First-principles data

Bi1 Cl12 Cs4 Sb1 (No. 166) by r2SCAN+rVV10 → magnetic moment 0.00 μB per formula unit
MgMoSb2 (Pmma) by r2SCAN+rVV10 → magnetic moment 0.00 μB per formula unit
Cl6 Mo1 W1 (No. 146) by r2SCAN+U+rVV10 → magnetic moment 0.00 μB per formula unit
Cr1 F6 Mn1 (No. 148) by DFT-r2SCAN → magnetic moment 0.00 μB per formula unit
Br1 Cl6 I1 Th2 (No. 5) by r2SCAN+rVV10 → magnetic moment 0.00 μB per formula unit
Bi1 Pt1 Te1 (No. 156) by DFT-r2SCAN → magnetic moment 0.00 μB per formula unit
Cs1 N5 (No. 108) by DFT-r2SCAN → magnetic moment 0.00 μB per formula unit
Al2 La1 (No. 141) by DFT-r2SCAN → magnetic moment 0.00 μB per formula unit
CrFe2Al (F-43m) by DFT-r2SCAN → magnetic moment 7.50 μB per formula unit
O2 Ti1 (No. 59) by r2SCAN+rVV10 → magnetic moment 0.00 μB per formula unit
Cr2 Nb1 O6 (No. 12) by r2SCAN+U (remark: the magnetic order is undecided) → magnetic moment 0.00 μB per formula unit
Ba2HfS4 (I4/mmm) by r2SCAN+rVV10 → magnetic moment 0.00 μB per formula unit
Ba1 Nb1 O6 U1 (No. 163) by r2SCAN+U → magnetic moment 1.00 μB per formula unit
Cs2 Ni1 O4 Zn1 (No. 82) by r2SCAN+U (remark: the magnetic order is undecided) → magnetic moment 0.00 μB per formula unit
As1 Co1 H1 O5 Sr1 (No. 19) by r2SCAN+U → magnetic moment 0.00 μB per formula unit
TlPdNb2O8 (P-1) by DFT-r2SCAN → magnetic moment 0.00 μB per formula unit
Pt2CrTe2 (R3m) by DFT-r2SCAN → magnetic moment 0.00 μB per formula unit
F6 Fe1 Ni2 (No. 60) by r2SCAN+U → magnetic moment 0.00 μB per formula unit
Cr1 Te4 W1 (No. 187) by optB88-vdW (remark: doubtful: the run may have ended in a false, metastable or unconverged electronic or spin state; other calculations of this phase find no net moment) → magnetic moment 2.03 μB per formula unit
Hf5 Nb3 (No. 71) by DFT-r2SCAN → magnetic moment 0.00 μB per formula unit
Be1 O3 Zn2 (No. 36) by HSE06+D3 → magnetic moment 0.00 μB per formula unit
Ga1 Pt1 Sn1 (No. 216) by DFT-r2SCAN → magnetic moment 0.00 μB per formula unit
RbNiO2 (I-42d) by r2SCAN+U → magnetic moment 0.00 μB per formula unit
LiBiSiO4 (Pnma) by DFT-r2SCAN → magnetic moment 0.00 μB per formula unit